r2SCAN predicts that monoclinic Ba₅ScTi₄O₁₅ in Cm has a cell volume per atom of 13.3 A^3/atom.

r²SCAN+rVV10 gives tetragonal LaSnS in P4/nmm an average La Bader charge of 1.76 e, an average Sn Bader charge of -0.42 e and an average S Bader charge of -1.33 e.

r²SCAN+rVV10 gives rhombohedral K₂Na₂HgSb₂ in R-3m a distance between the nearest mercury and antimony atoms of 2.64 angstrom, a distance between the nearest sodium and antimony atoms of 3.34 angstrom and a distance between the nearest potassium and antimony atoms of 3.45 angstrom.

r²SCAN+rVV10 with HSE06 band edges predicts that a Zn_Te center in tetragonal ordered Mg₀.₅Zn₀.₅Te in P-4m2 has an emission FWHM at 300 K for electron capture in charge state +1 of 0.37 eV.

r2SCAN predicts that ZrO2 in Pca21 (at 600 K) has a Λ_median of heat-carrying phonons of 11 nm, a median group velocity of heat-carrying phonons of 3.6 km/s and a median phonon scattering time for heat-carrying modes of 2.8 ps.

r2SCAN predicts that orthorhombic Fe₄Ni₃Pt₄ in Immm (remark: metallic, and in good metals electrons carry most of the heat) has a Pugh's ratio B/G of 2.78, a longitudinal speed of sound of 4.78 km/s, a shear sound velocity of 2.36 km/s, a mean acoustic wave velocity of 2.65 km/s, a θ_D of 335 K and a κ_L,min of 0.96 W/m-K.

r2SCAN gives rhombohedral MnTi₂S₄ in R3m a total magnetic moment per atom of 0.00 μB/atom.

r²SCAN+rVV10 with HSE06 band edges predicts that a Sn_In center in triclinic In₃AsSe₆ in P-1 (Wyckoff 2i, x = 0.04, y = 0.17, z = 0.12, growth conditions giving the defect its lowest formation energy) has an E_f(q = +1, E_F = E_VBM) of -0.42 eV and an E_f(q = -1, E_F = E_VBM) of 1.52 eV.

PBEsol predicts that orthorhombic BeCdSeTe in Pmm2 (uniaxial strain ε = +1% along [001]) has a calculated band-gap energy of 0.92 eV.

r2SCAN gives hexagonal SrPd₄Zn₆ in P-6m2 a calculated band-gap energy of 0.00 eV.

r²SCAN+rVV10 gives orthorhombic LiPb₂SbSe₄ in Imma an absorption cross section per unit volume of a small sphere in water from 400 to 700 nm of 11 μm²/μm³ and an absorption cross section per unit volume of a small sphere in water from 700 to 1350 nm of 2.0 μm²/μm³.

r²SCAN+rVV10 predicts that tetragonal SrCaSb in I4/mmm has a highest phonon frequency ω_max of 235 cm^-1, a frequency of the uppermost LO branch as q → 0 of 221 cm^-1, an average phonon frequency ⟨ω⟩ of 116 cm^-1, a Debye temperature θ_D from the average phonon frequency of 222 K, a largest phonon DOS gap of 0 cm^-1 and a zero-point vibrational energy (ZPVE) of 21.5 meV per atom.

r2SCAN gives tetragonal Hf₃Fe₂Rh in P4/mmm a site-projected magnetic moment of Fe of 1.30 Bohr magnetons.

HSE06 predicts that monoclinic K₂InNpBr₈ in P2/m has a calculated smallest direct band-gap energy E_g,dir of 2.22 eV.

r2SCAN gives triclinic V₉Se₈ in P1 an energy separation to the next valence band of the same spin of 0.02 eV.

r²SCAN shifted to the HSE06 gap gives monoclinic K₂LiPaO₄ in P2/m a n(0) of 1.77, an ε_∞ of 3.15, an index of refraction at 589 nm of 1.80, a birefringence in the long-wavelength limit of 0.123, a 589 nm birefringence of 0.128 and a constringence of 47.